compound & symmetry & method & result \\
\hline
manganese tetrafluoride (MnF4) & Cmce & r2SCAN+U+rVV10 & electron mass within layers 1.7 m_e; electron density of states mass 4.4 m_e; effective density of conduction states at 300 K 2.3e+20 per cm³; distance to the next conduction band of its spin 1.40 eV; hole mass 4.5 m_e; hole mass within layers 3.1 m_e \\
VCl2F & C2/m & r2SCAN+U+rVV10 & electron mass within layers 6.3 m_e; electron density of states mass 7.9 m_e; effective density of conduction states at 300 K 5.6e+20 per cm³; distance to the next conduction band of its spin 0.03 eV; hole mass 12 m_e; hole mass within layers 9.7 m_e \\
Al2GaBiSe6 & C2/c & r2SCAN+rVV10 & electron mass within layers 0.44 m_e; electron density of states mass 1.1 m_e; effective density of conduction states at 300 K 2.9e+19 per cm³; distance to the next conduction band 0.23 eV; hole mass 2.2 m_e; hole mass within layers 1.9 m_e \\